Simulation summary

We ran r2SCAN on CuLiO4Sb [#74] and found that its E_hull is 41 meV/atom, its cohesive energy is 4.27 eV per atom, its ρ is 5.34 g/cc and its ΔE_f with SOC is -1.497 eV per atom.
When F8MgSc2 [#12] is calculated with r2SCAN, the E_hull is 30 meV/atom, the cohesive energy is 5.64 eV per atom and the ρ is 3.41 g/cc.
We ran r²SCAN+rVV10 on Cl11KTa2 [#2] and found that its E_hull is 2 meV/atom, its cohesive energy is 4.06 eV per atom, its ρ is 3.53 g/cc and its ΔE_f with SOC is -1.770 eV per atom.
We ran r²SCAN+U on Cl3F3Mn2Na2 [#155] and found that its E_hull is 41 meV/atom and its ρ is 2.93 g/cc.
When Ac2BaH8 [#71] is calculated with r2SCAN, the E_hull is 0.0 meV/atom, the cohesive energy is 3.19 eV per atom, the ρ is 6.31 g/cc and the ΔE_f with SOC is -0.666 eV per atom.
When BaMo2O11Se2 [#36] is calculated with r2SCAN, the E_hull is 0.0 meV/atom, the cohesive energy is 4.94 eV per atom and the ρ is 4.43 g/cc.
When KNaO3Ti [#15] is calculated with r2SCAN, the E_hull is 0.0 meV/atom, the cohesive energy is 5.20 eV per atom and the ρ is 3.07 g/cc.
We ran r2SCAN on BaCs2F6Sr [#14] and found that its E_hull is 39 meV/atom, its cohesive energy is 4.68 eV per atom and its ρ is 4.36 g/cc.
When MnO11P4 [#2] is calculated with r²SCAN+U, the E_hull is 5 meV/atom and the ρ is 2.82 g/cc.
We ran r2SCAN on CaO6V2 [#12] and found that its E_hull is 7 meV/atom, its cohesive energy is 5.97 eV per atom and its ρ is 3.57 g/cc.
When Cs3NaSe2 [#72] is calculated with r²SCAN+rVV10, the E_hull is 50 meV/atom, the cohesive energy is 2.76 eV per atom and the ρ is 4.04 g/cc.
We ran r²SCAN+U on Cs2O5PuRb [#71] and found that its E_hull is 0.0 meV/atom and its ρ is 5.85 g/cc.